{"formula": "CdPb₂SeTe₂", "sg": "Imm2, No. 44", "xc": "PET-MAD-S 1.6 (machine-learned potential)", "cell volume (Z = 2) [Å³]": 369.9}
{"formula": "W₇Ti₂", "sg": "P3̄m1, No. 164", "xc": "EAM (force field)", "unit cell volume (9 atoms) [Å³]": 146.6}
{"formula": "Ta13Ir12Cu2", "sg": "I4/mmm", "xc": "DFT (r2SCAN)", "cell volume (Z = 2) [Å³]": 842.4}
{"formula": "As2O3", "sg": "Cc", "xc": "r2SCAN+D4", "cell volume V [Å³]": 322.0, "number of formula units Z": 4}
{"formula": "Sn₈Si₇C", "sg": "R3m, No. 160", "xc": "DFT (r2SCAN)", "conventional cell volume (hexagonal axes) [Å³]": 1239, "number of atoms in the cell": 48, "volume per atom [Å³]": 25.82}
{"formula": "roquesite (InCuS₂)", "xc": "r2SCAN+D3(BJ)", "volume of the unit cell [Å³]": 334.1, "number of atoms in the cell": 16}
{"formula": "CuPdRuNb", "sg": "Pmmm, No. 47", "xc": "TM", "volume of the unit cell [Å³]": 56.66, "number of atoms in the cell": 4}
{"formula": "CrV3O8", "sg": "Cm", "xc": "r2SCAN+U", "unit-cell volume (24 atoms) [Å³]": 236.9, "volume per atom [Å³]": 9.870}